Simulation summary

crystal & space group & theory & result \\
\hline
Mg4CdO5 & R-3m & SevenNet-l3i5 (machine-learned potential) & unit-cell volume (hexagonal axes, 30 atoms) 312.3 Å³ \\
YNi9In2 & P4/mbm & r2SCAN meta-GGA & cell volume V 321.4 Å³; number of formula units Z 2 \\
MgZnNBr & R3m & PET-OMat-S+D3(BJ) (machine-learned potential) & unit-cell volume (hexagonal axes, 12 atoms) 178.1 Å³ \\
K$_2$Ta$_2$Se$_3$S & P3m1 & MS-B86bl & volume of the unit cell 178.4 Å³; number of formula units Z 1 \\
NaCl-type barium monotelluride & - & PET-MAD-S 1.6 (machine-learned potential) & unit cell volume 349.5 Å³; number of atoms in the cell 8; volume per atom 43.68 Å³ \\
Mg4SeO3 & Pm-3m & r2SCAN meta-GGA & volume of the conventional unit cell (Z = 1) 99.81 Å³; volume per atom 12.48 Å³ \\
Mo-Ag compound Mo$_3$Ag & Pm$\bar{3}$m & vdW-DF2 & conventional cell volume 68.57 Å³; number of formula units Z 1 \\
PbCdSn$_2$Se$_4$ (lead cadmium tin selenide) & P2/m & HSE06 hybrid DFT & conventional cell volume (8 atoms) 213.7 Å³ \\
AgIn$_4$GaSe$_8$ (silver indium gallium selenide) & P$\bar{4}$2m & r2SCAN+rVV10 & unit cell volume 388.8 Å³; number of atoms in the cell 14 \\
trigonal ZrWTaC3 & P3m1, No. 156 & DFT (PBEsol) & cell volume V (6 atoms) 67.23 Å³ \\
Hg$_3$S$_2$Se & P3m1 & rSCAN & unit cell volume (6 atoms) 163.9 Å³ \\
SrTl$_2$O$_2$ (strontium thallium oxide) & R$\bar{3}$m & MACE-MPA-0+D3(BJ) (machine-learned potential) & unit cell volume (hexagonal axes) 332.7 Å³; number of formula units Z 3 \\